First-principles data

Tl4(OCN)Cl3 [R3m] | DFT-r2SCAN | density 5.69 g/cm³ | energy above competing phases 71 meV/atom | cohesive energy 3.63 eV/atom
thallium mercury chloride (TlHgCl2) [I4/mmm] | r²SCAN+rVV10 | density 7.02 g/cm³ | energy above competing phases 55 meV/atom | cohesive energy 2.35 eV/atom
copper iodide (CuI) [Pbam] | r²SCAN+rVV10 | density 6.04 g/cm³ | energy above competing phases 23 meV/atom | cohesive energy 2.96 eV/atom [lab value: CuI (F-43m): cohesive energy = 2.65 eV per atom; CuI (marshite, F-43m): density = 5.62 g/cm³ (298 K)]
TiNi2Pt intermetallic [Fm-3m] | DFT-PBEsol | density 11.81 g/cm³ | mean distance to the nearest neighbour 2.544 Å | lattice constant a 5.874 Å | mean distance from the Pt site to its 8 nearest neighbours 2.544 Å
lanthanum titanium tantalum oxide (LaTiTaO6) [P312] | DFT-r2SCAN | density 6.33 g/cm³ | energy above competing phases 20 meV/atom | cohesive energy 7.17 eV/atom
elpasolite Cs2LiLaBr6 [Fm-3m] | r²SCAN+rVV10 | density 4.22 g/cm³ | cohesive energy 3.74 eV/atom [lab value: Cs2LiLaBr6 (elpasolite, Fm-3m): density = 4.2 g/cm³ (single crystal, Ce-doped)]
BiSnTe [P-3m1] | r²SCAN+rVV10 | density 7.46 g/cm³ | cohesive energy 3.00 eV/atom | states at Fermi level 0.08 per eV per atom
manganese chromium chloride (Mn2CrCl6) [Pnnm] | r²SCAN+U | density 3.04 g/cm³
lutetium silicide (LuSi) [Cmcm] | DFT-r2SCAN | density 8.50 g/cm³ | energy above competing phases -80 meV/atom | cohesive energy 5.35 eV/atom | states at Fermi level 0.42 per eV per atom [lab value: density = 8.461 g/cm³ (X-ray)]
MnNb3S6 [P6322] | DFT-r2SCAN | density 4.73 g/cm³ | energy above competing phases -30 meV/atom | cohesive energy 5.35 eV/atom | states at Fermi level 0.33 per eV per atom [lab value: density = 4.78 g/cm³ (X-ray)]
K4Ta4Si3O18 [P-43m] | DFT-r2SCAN | density 5.23 g/cm³ | energy above competing phases 96 meV/atom | cohesive energy 6.35 eV/atom
cesium mercury carbide (Cs4HgC16) [P-3m1] | DFT-PBEsol | density 3.36 g/cm³ | states at Fermi level 0.43 per eV per atom
nickel palladium platinum sulfide (NiPdPt2S4) [Cmmm] | r²SCAN+rVV10 | density 8.00 g/cm³ | energy above competing phases 28 meV/atom | cohesive energy 4.71 eV/atom
RbNbSe2S [Cmc21] | r²SCAN+rVV10 | density 4.45 g/cm³ | cohesive energy 4.39 eV/atom | states at Fermi level 0.12 per eV per atom
CsMo3Te6 [P-1], no spin | r²SCAN+rVV10 | density 6.04 g/cm³ | cohesive energy 3.83 eV/atom | states at Fermi level 0.179 per eV per atom
barium magnesium gold silicide (BaMg2Au4Si2) [P4/mmm] | DFT-PBEsol | density 9.88 g/cm³ | states at Fermi level 0.30 per eV per atom
Zn2InSi2As5 [C2221] | r²SCAN+rVV10 | density 4.99 g/cm³ | energy above competing phases 20 meV/atom | cohesive energy 3.36 eV/atom
UIrGa5 intermetallic [P4/mmm] | DFT-r2SCAN | density 10.23 g/cm³ | energy above competing phases -73 meV/atom | cohesive energy 4.36 eV/atom | states at Fermi level 0.18 per eV per atom
cesium gallium oxide (CsGaO2) [Cmce] | DFT-r2SCAN | density 5.06 g/cm³ | energy above competing phases -134 meV/atom | cohesive energy 4.30 eV/atom
Zr4NiP [P4/mcc] | DFT-r2SCAN | density 6.78 g/cm³ | energy above competing phases 84 meV/atom | cohesive energy 5.83 eV/atom | states at Fermi level 0.84 per eV per atom
RbIO3 [R3m] | DFT-r2SCAN | density 4.62 g/cm³ | energy above competing phases -115 meV/atom | cohesive energy 3.11 eV/atom [lab value: density = 4.56 g/cm³]
tin arsenide (SnAs) [F-43m] | r²SCAN+rVV10 | density 5.03 g/cm³ | cohesive energy 3.09 eV/atom | states at Fermi level 1.083 per eV per atom
KAuSe2 [P4/mbm] | r²SCAN+rVV10 | density 6.09 g/cm³ | energy above competing phases -54 meV/atom | cohesive energy 3.22 eV/atom
SrZnOS [P63mc] | DFT-r2SCAN | density 4.35 g/cm³ | energy above competing phases -6 meV/atom